r²SCAN run on BaMgAgAl2 (Imm2) finished: bulk modulus = 48 GPa
r²SCAN run on Ba2Au5Al5 (Amm2) finished: volume = 21.4 Å3/atom
r2SCAN+rVV10 run on I41/amd Sn(100) on Pnma SrNbO3(100) finished: ideal work of separation (W_sep) = 1.35 J m⁻², closest atomic contact across the interface = 2.92 Å, contact potential V_c = 1.86 eV
r2SCAN+rVV10 run on C21H19N3O4 (P1) finished: 2p-projected electron count per N site in the occupied bands = 3.7, VBM-referenced center of mass of the occupied N 2p partial DOS = -4.84 eV
r2SCAN+U run on MnZrNbO6 (P42nm) finished: electron DOS mass m_de = 17 m0, effective density of states in the conduction band at 300 K = 1.7e+21 cm⁻³, energy distance to the next-lowest conduction band with the same spin orientation = 0.00 eV, hole effective mass = 5.1 m0, valence-band density-of-states effective mass = 9.4 m0, effective density of states in the valence band at 300 K = 7.2e+20 cm⁻³
derived from HSE06, and from the study of self-trapping (r2SCAN+rVV10, with the carrier's self-interaction removed), with any spin-orbit correction run on K2C2O4 (Pbam) finished: computed band gap (including any spin-orbit correction) minus the self-trapped hole level depth = 1.19 eV
OFR2 run on K4SeSO6 (P3m1) finished: volume = 18.1 Å3/atom
r2SCAN+rVV10 run on TlMgNpBr6 (P-31c) finished: ΔH_f = -1.59 eV atom⁻¹
r²SCAN run on MgTe6O13 (R-3), at 600 K finished: third-order force as a percentage of the second-order force for classical thermal displacements = 21, % of heat-carrying phonon scattering from 4ph processes = 19, percentage contribution of tunneling to thermal conductivity = 55
r²SCAN run on Ca3Mg2Al7 (R-3m) finished: CIE L* = 84, a* coordinate in CIELAB color space = -1, CIE 1976 b* coordinate = 0.00, chroma in the CIE L*a*b* colour space = 2
r2SCAN+rVV10 run on Cd2Pb4I11Br (Pm) finished: CBM effective mass = 0.68 m0
r2SCAN+rVV10 with HSE06 band edges run on film of monoclinic NbAs2(001) on orthorhombic HfGeTe4(010) (remark: this method failed a lab check: a barrier's change between two metals on one substrate) finished: n-type SBH = 0.36 eV, p-type SBH = 0.30 eV